Simulation summary

| Crystal | Symmetry | Functional | Remark | Result |
|---|---|---|---|---|
| W2N3 | P63/mmc | DFT-r2SCAN | - | magnetic moment per formula unit 0.00 μB |
| monoclinic Ca2 Gd1 Li4 Pb4 Y1 | C2/m, monoclinic | HSE12s | another spin order may be lower | total magnetic moment per formula unit 7.13 μB |
| orthorhombic Br2 Cs1 In1 S1 | Pnma, orthorhombic | r2SCAN+rVV10 | - | magnetic moment 0.00 μB/formula unit |
| tetragonal Co9 Fe1 Ti2 | P4/mmm, tetragonal | optPBE-vdW | another spin order may be lower | total magnetic moment per formula unit 6.79 μB |
| triclinic Bi1 In1 O3 | P-1, triclinic | DFT-r2SCAN | - | magnetic moment 0.00 μB/formula unit |
| Fe2TlSe2 | I4/mmm | DFT-r2SCAN | doubtful: it relaxed to a cell whose proportions differ from the given one's by over 8% | total magnetic moment per formula unit 6.99 μB |
| monoclinic Na2 Np1 Pb3 S6 | C2/m, monoclinic | r2SCAN+rVV10 | - | total magnetic moment 0.00 μB/formula unit |
| trigonal Pb1 Th1 | P312, trigonal | DFT-r2SCAN | - | net magnetic moment 0.00 μB per formula unit |
| hexagonal Ge1 Ti2 | P6_3/mmc, hexagonal | DFT-r2SCAN | - | net magnetic moment 0.00 μB/formula unit |
| hexagonal Be3 Ni1 | P6_3/mmc, hexagonal | DFT-r2SCAN | - | total spin moment per formula unit 0.00 μB |
| trigonal Co1 F6 Mg1 Sn1 | P312, trigonal | HISS | other calculations of this phase find no net moment | magnetic moment per formula unit 3.00 μB |
| cubic Pd3 S4 Sr1 | Pm-3n, cubic | r2SCAN+rVV10 | - | net magnetic moment 0.00 μB per formula unit |
| triclinic Mo1 Nb1 S6 Tc1 | P1, triclinic | HSE06+D3 | - | total magnetic moment 0.00 μB/formula unit |
| rhombohedral Fe8 Mn1 Zr3 | R3m, rhombohedral | DFT-r2SCAN | - | total magnetic moment per formula unit 18.86 μB |
| RbCuSe | P63/mmc | DFT-PBE | - | total spin moment per formula unit 0.00 μB |
| trigonal Al2 Fe1 Mo3 | P3m1, trigonal | DFT-PBEsol | not the ground state | net magnetic moment 1.61 μB/formula unit |
| orthorhombic Ge1 Ni8 Si12 Zn3 | Imm2, orthorhombic | DFT-r2SCAN | - | total magnetic moment per formula unit 0.00 μB |
| Os2AlSi | Fm-3m | DFT-PBE | - | total magnetic moment 0.00 μB/formula unit |
| trigonal Al16 Hf15 Mn1 Ti16 | P-3m1, trigonal | DFT-r2SCAN | - | net magnetic moment 0.00 μB/formula unit |
| orthorhombic Ce3 Ge7 Os2 | Cmmm, orthorhombic | DFT-r2SCAN | - | magnetic moment 0.40 μB/formula unit |
| cubic Cu3 Mn4 O12 Zr1 | Im-3, cubic | DFT-r2SCAN | - | magnetic moment 11.0 μB per formula unit |
| tetragonal Cu1 Ga1 In1 Li1 Te4 | I-4, tetragonal | r2SCAN+rVV10 | - | magnetic moment per formula unit 0.00 μB |
| β-KBiS2 | - | DFT-r2SCAN | - | total magnetic moment 0.00 μB/formula unit |
| Fe7Cu | Fm-3m | r2SCAN+rVV10 | another spin order may be lower | net moment per formula unit 19.33 μB |
| CrFeCoZn | F-43m | DFT-PBEsol | another spin order may be lower | magnetic moment 6.7 μB per formula unit |
| rhombohedral Cr2 Ge1 S6 V1 | R3, rhombohedral | DFT-PBEsol | other calculations of this phase find no net moment | net moment per formula unit 7.22 μB |
| cubic Fe1 Nb1 O6 Pb1 Sr1 | F-43m, cubic | r2SCAN+SOC | not the ground state | total magnetic moment per formula unit 5.00 μB |
| monoclinic Co4 Cu1 Ni1 Pt4 | Cm, monoclinic | MVS | another spin order may be lower | magnetic moment 10.03 μB per formula unit |
| tetragonal B2 C1 Ni2 Tb1 | I4/mmm, tetragonal | DFT-PBEsol | other calculations of this phase find no net moment | magnetic moment 5.84 μB per formula unit |
| tetragonal Eu1 P1 Pd2 Pt1 | P4/nmm, tetragonal | DFT-r2SCAN | - | total spin moment 6.67 μB per formula unit |
| LaUAs2 | P4/mmm | PBEsol+D3(BJ) | another spin order may be lower | total spin moment 2.49 μB/formula unit |
| tetragonal Al2 Au2 Pr1 | P4/nmm, tetragonal | DFT-PBEsol | other calculations of this phase find no net moment | magnetic moment 2.32 μB per formula unit |